Simulation summary

formula, symmetry, functional, remark, highest phonon wavenumber at q = 0 (without LO–TO splitting) [cm^-1]
B4NP2As, Pm, GGA-PBEsol, without LO-TO splitting, 898